Calculated properties

| Formula | Space group | System | Functional | Remark | Result | expt. |
|---|---|---|---|---|---|---|
| half-Heusler ScNiSb | F-43m | - | r²SCAN | - | electron Frohlich coupling 0.246; electron polaron binding 7.8 meV; electron polaron mass 0.87 m_e; hole Frohlich coupling 0.172; hole polaron binding 5.4 meV; hole polaron mass 0.46 m_e | - |
| C$_{12}$H$_{14}$CdCl$_2$N$_2$ | P2$_1$/c | - | r²SCAN+rVV10 | - | hole mass (along a) 0.80 m_e; hole mass (along b) 30 m_e; hole mass (along c) 48 m_e | - |
| Au$_3$La$_6$N | P2$_1$/c | - | r²SCAN | - | calculated band gap with spin-orbit coupling 0.00 eV | - |
| BaMgTe$_2$ | R3m | - | PET-MAD-S 1.6 (machine-learned potential) | - | lowest optical phonon at the zone centre (negative if imaginary) 76.91 cm⁻¹; mean lattice thermal conductivity at 300 K 1.978 W/(m K); lattice thermal conductivity across the c axis at 300 K 1.755 W/(m K); lattice thermal conductivity along the c axis at 300 K 2.425 W/(m K); mean lattice thermal conductivity at 300 K with a single isotope of each element 1.997 W/(m K) | - |
| Rb$_2$Zn(H$_2$P$_2$O$_7$)$_2$·2H$_2$O | P$\bar{1}$ | - | r²SCAN | - | bulk modulus 24 GPa | - |
| amorphous Hf$_{0.74}$Al$_{0.17}$Sc$_{0.09}$O$_{1.431}$N$_{0.293}$ | - | - | r²SCAN with HSE06's shift | a learned potential made the glass | calculated Tauc gap 4.226 eV; refractive index at 633 nm 2.178 | - |
| Lu$_2$Ti$_2$O$_7$(110)/SnO$_2$(110) heterojunction | - | - | r²SCAN+rVV10 with HSE06 band edges | - | valence offset (film less substrate) 0.706 eV; conduction offset (film less substrate) 2.13 eV | - |
| Ba$_2$InSbSe$_5$ | Cmc2$_1$ | V$_\text{Sb}$, at the chemical potential limit most favorable to the defect | r²SCAN+rVV10 with HSE06 band edges | By its imaginary polar vibration the perfect crystal would distort at 0 K, and these numbers are for the undistorted form | formation energy with Fermi level in mid gap 0.31 eV | - |
| IrPSn | P2$_1$/c | - | r²SCAN | - | mean interband ε2 from 800 to 2500 nm 33 | - |
| Y2O2Te | P-3m1 | - | PBEsol | - | elastic Debye temperature 398.2 K | - |
| O$_5$STe | P$\bar{1}$ | p-type conduction | r²SCAN+SOC | The holes are so heavy that they may hop rather than move in bands, which the calculation assumes | highest power factor over relaxation time (300 K) 2.4 ×10¹⁰ W/(m K² s); highest power factor over relaxation time (600 K) 2.5 ×10¹⁰ W/(m K² s); highest power factor over relaxation time (900 K) 2.8 ×10¹⁰ W/(m K² s) | - |
| F$_4$MnSb | I4$_1$/amd | - | r²SCAN+U and HSE06 | - | electronic permittivity 4.33; ionic permittivity 23.6; refractive index 2.08; birefringence 0.130; reflectance below the gap 0.123; electronic polarisability 12.0 Å³ per formula unit | - |
| O$_{12}$V$_5$ | P1 | - | r²SCAN+U shifted to the HSE06 gap | - | refractive index at 589 nm (at 25° from b) 2.65; refractive index at 589 nm (at 36° from c) 2.77; refractive index at 589 nm (at 24° from a) 2.84 | - |
| (0001) AgB$_3$Zr$_2$ surface | R$\bar{3}$m | - | r²SCAN | - | surface energy 0.82 J/m2 | - |
| NaAu(SO4)2 | P21/c | holes | HSE06+SOC | The holes are so heavy that they may hop rather than move in bands, which the calculation assumes | highest power factor over relaxation time (300 K) 8.6 ×10¹⁰ W/(m K² s); highest power factor over relaxation time (600 K) 9.4 ×10¹⁰ W/(m K² s); highest power factor over relaxation time (900 K) 10 ×10¹⁰ W/(m K² s) | - |
| cuprite (cuprous oxide) | - | - | r²SCAN | - | strongest Raman line 526 cm-1; strongest Raman line percent of area 100; strongest Raman line efficiency 15 ×10⁻⁹ per cm per sr; total Raman efficiency 15 ×10⁻⁹ per cm per sr; mean electronic permittivity 8.31 | electronic permittivity = 6.25 |
| AcAl$_4$OsSi$_2$ | P4/mmm | - | r²SCAN | - | mean interband ε2 from 800 to 2500 nm 34 | - |
| P$_2$Ru$_2$Sr | I4/mmm | - | r²SCAN | - | electrons per atom (filled shells, Ru 4d) 7.6; band centre from the Fermi level (filled shells, Ru 4d) -2.99 eV; electrons per atom (filled shells, P 3p) 3.6; band centre from the Fermi level (filled shells, P 3p) -4.52 eV | - |
| Br$_2$Cl$_4$Cs$_2$Po | I4/mmm | - | r²SCAN+rVV10 | - | energy above hull 3 meV/atom; cohesive energy 2.93 eV/atom; density 4.28 g/cm³; formation energy with spin-orbit coupling -1.515 eV/atom | - |
| Hf2Si on Si(111), with segregated Ir | - | - | r²SCAN | - | interface energy 0.36 J/m² | - |
| Y2MgCo2 | P4/mbm | - | r²SCAN | - | resistivity times mean free path along worst axis 33.6 ×10⁻¹⁶ Ω m² | - |
| Ba3Mg2As4 | C2/m | (20-1) surface, ending in half a plane of Ba over As | r²SCAN+rVV10 | - | tensile surface stress averaged over directions 0.5 N/m | - |
| KNaO | P4/nmm | - | r²SCAN | - | shear modulus 19.1 GPa; Young's modulus 49.9 GPa; Poisson ratio 0.30; density 2.67 g/cm³; hydrostatic bulk modulus 42.3 GPa; universal anisotropy index 0.66 | - |
| BiCu2AlSe4 | I-42m | electrons | r²SCAN+SOC | The undoped crystal's own electrons and holes change the coefficient by 10 μV/K or more up to 10¹⁹ per cm³ at 300 K, up to 10²⁰ at 600 K and up to 10²⁰ at 900 K, and the second set's often at heavier doping and lower temperature too. Those values, of which some even have their sign reversed, hang on the gap, and on giving electrons and holes the same relaxation time. r2SCAN usually makes a gap too narrow. HSE06 gives these bands a gap of 0.38 eV | highest power factor over relaxation time (300 K) 3.8 ×10¹⁰ W/(m K² s); highest power factor over relaxation time (600 K) 13 ×10¹⁰ W/(m K² s); highest power factor over relaxation time (900 K) 22 ×10¹⁰ W/(m K² s) | - |
| CaSe$_2$Sn | R$\bar{3}$m | - | r²SCAN+rVV10 shifted to the HSE06 gap | - | refractive index at long wavelengths 3.00; electronic permittivity 9.02; refractive index at 589 nm 3.46; birefringence at long wavelengths 0.005; birefringence at 589 nm 0.080; onset of direct absorption at 1 per μm 1.93 eV | - |
| copper(II) hexafluorozirconate (CuZrF$_6$) | P$\bar{1}$ | (100) surface, half a plane of Cu termination above F, from the bulk band edges | HSE06 | - | surface ionization energy 10.11 eV | - |
| AgO$_6$TaW | R3 | calculated at 600 K | r²SCAN | - | frequency below which heat is carried in 100 nm grains (50%) 112 cm-1; frequency below which heat is carried in 100 nm grains (90%) 358 cm-1 | - |
| Ge8H24N6NiO4 | P-1 | - | rVV10 | - | bulk modulus 11 GPa | - |
| Pd(001) on GaPO4(01−12) (berlinite structure) | - | - | r²SCAN+rVV10 | this method failed a lab check: a work of adhesion's change between two substrates | work of separation 0.92 J/m²; work of adhesion (at most twice the metal's surface energy) 0.92 J/m²; contact angle 124 degrees | - |
| Ag2PdO2 | Immm | - | r²SCAN shifted to the HSE06 gap | - | refractive index at 589 nm (along a) 3.35; refractive index at 589 nm (along b) 3.06; refractive index at 589 nm (along c) 3.35 | - |
| (10$\bar{1}$2) CSi$_3$Ti$_5$ surface | P6$_3$/mcm | - | r²SCAN | - | surface energy 2.21 J/m2 | - |
| BGaHfTi$_2$ | P4/mmm | - | r²SCAN | - | density of states within about 0.2 eV of the Fermi level 0.575 states/eV per atom | - |